{"compound": "orthorhombic Hf5TiFe6", "space_group": "No. 71", "method": "r2SCAN", "net magnetic moment [μB per formula unit]": 0.00}
{"compound": "Ti6SnTe2", "space_group": "P-62m", "method": "WC", "remark": "another spin order may be lower", "net magnetic moment [μB/formula unit]": 1.22}
{"compound": "LiMnRuBr6", "space_group": "P312", "method": "r2SCAN+U+rVV10", "total magnetic moment [μB per formula unit]": 0.00}
{"compound": "monoclinic BeSnF4", "space_group": "No. 5", "method": "r2SCAN", "total magnetic moment [μB per formula unit]": 0.00}
{"compound": "trigonal HgPd2S3", "space_group": "No. 164", "method": "r2SCAN", "total spin moment [μB/formula unit]": 0.00}
{"compound": "cubic CsRe2O6", "space_group": "No. 227", "method": "HSE06", "remark": "another spin order may be lower", "net moment [μB/formula unit]": 3.00}
{"compound": "tetragonal NpRu2Si2", "space_group": "No. 139", "method": "r2SCAN", "total magnetic moment [μB/formula unit]": 0.00}
{"compound": "tetragonal CuFeCl4", "space_group": "No. 82", "method": "r2SCAN", "magnetic moment [μB per formula unit]": 0.00}
{"compound": "monoclinic LiSi2O3N", "space_group": "No. 7", "method": "r2SCAN", "net moment [μB/formula unit]": 0.00}
{"compound": "Co3Al2Ge", "space_group": "Cmmm", "method": "PBEsol", "remark": "another spin order may be lower", "net moment per formula unit [μB]": 1.31}
{"compound": "orthorhombic SrCaZr10Bi2N5", "space_group": "No. 44", "method": "r2SCAN", "total magnetic moment [μB per formula unit]": 0.00}
{"compound": "Tb2W2Si2C", "space_group": "C2/m", "method": "PBEsol", "remark": "4f moments left out", "net magnetic moment [μB per formula unit]": 0.00}
{"compound": "monoclinic CoPt3CuNi3", "space_group": "No. 5", "method": "PBEsol", "remark": "doubtful: it relaxed to a cell whose proportions differ from the given one's by over 8%; another spin order may be lower", "net moment per formula unit [μB]": 4.58}
{"compound": "tetragonal TaFePtPd", "space_group": "No. 119", "method": "PBEsol", "remark": "another spin order may be lower", "net magnetic moment [μB per formula unit]": 1.84}
{"compound": "tetragonal Sr2CuTeF3", "space_group": "No. 129", "method": "r2SCAN", "total magnetic moment per formula unit [μB]": 0.00}
{"compound": "LiMgBO3", "space_group": "P63/m", "method": "r2SCAN", "net magnetic moment [μB/formula unit]": 0.00}